Calculated properties

We ran r²SCAN on Y3SnSe2 (yttrium tin selenide) (space group P-3m1, #164) and found that its E_f is -1.6 eV per atom.
We ran r²SCAN on Cs3BiV2O8 (space group P-3m1) and found that its V_zz(Bi) is 4.79 ×10²¹ V/m², its Bi quadrupolar asymmetry parameter η_Q is 0.00, its magnitude of e²qQ/h at the Bi site is 48.9 MHz, its max. NQR freq. (Bi) is 8.14 MHz, its V_zz(V) is -1.20 ×10²¹ V/m² and its V quadrupolar asymmetry parameter η_Q is 0.00.
We ran r²SCAN on Ni2B/6H-SiC(0001) and found that its interface energy per unit area is 1.72 J/m².
When BaBiO3 (space group R3) is calculated with r²SCAN, the E_hull is 91 meV atom⁻¹, the cohesive energy of the solid is 4.47 eV per atom, the crystal density is 7.21 g cm⁻³ and the E_form (SOC) is -1.808 eV per atom. When BaBiO3 (orthorhombic) is measured, the density is 7.88 g/cm³.
We ran r²SCAN on KSbO2 (space group C2/c, #15) and found that its Pugh's ductility index (B/G) is 1.68, its longitudinal speed of sound is 3.62 km s⁻¹, its shear wave velocity is 2.08 km s⁻¹, its Debye velocity is 2.31 km s⁻¹, its characteristic Debye temperature Θ is 259 K and its minimum lattice thermal conductivity is 0.61 W/mK.
We ran r²SCAN+U shifted to the HSE06 gap on Mn2Nb2O7 (manganese niobium oxide) (space group C2/m, #12) and found that its refractive index n along [100] at λ = 589 nm is 2.02, its refractive index at 589 nm normal to the ab plane is 2.09 and its refractive index at 589 nm for light polarized along b is 2.12.
When EuBi3O4Br4 (space group P4mm, #99) is calculated with HSE, the calculated electronic band gap is 1.3 eV.
When NiCuAl4 intermetallic (space group P3m1, #156) ((10-10) in-plane biaxial strain of -3%) is calculated with WC, the DOS near E_F (about ±0.2 eV) is 0.336 states/eV per atom.
When a neutral Al-site vacancy (V_Al) (next to 9 Al and 3 Ni) in NiCuAl2 intermetallic (space group Cm, #8) (36-atom simulation cell) is calculated with GGA-PBEsol, the DOS near E_F (about ±0.4 eV) is 0.553 states/eV per atom.
When NbW2Si6 (niobium tungsten silicide) (space group C222, #21) is calculated with r²SCAN, the real part of the dielectric function at 633 nm is 25 and the Im(ε) at 633 nm is 21.
When zirconium monosulfide (space group P4/nmm, #129) is calculated with r²SCAN, the one-dimensional r.m.s. amplitude of vibration of zirconium atoms at 0 K is 0.040 Å and the one-dimensional r.m.s. amplitude of vibration of sulfur atoms at 0 K is 0.049 Å.
When MgNi2O4 (space group I41/a) is calculated with r²SCAN+U shifted to the HSE06 gap, the calculated onset–gap separation (E_onset − E_gap) is 0.46 eV, the direct absorption edge (α = 10 μm⁻¹) is 2.45 eV, the coefficient of direct absorption for 589 nm light is 0.00 per μm and the ideal PCE at 0.5 μm absorber thickness (direct transitions only) is 11.0 %.